First-principles data

formula & system & theory & remark & work function Φ [eV] \\
\hline
CrSe2 & 2D sheet & PBEsol & not the ground state & 5.39 \\